Calculated properties

MoPt (#123) / r2SCAN / nearest neighbours (Mo–Mo) 2.71 Å / nearest neighbours (Pt–Pt) 2.71 Å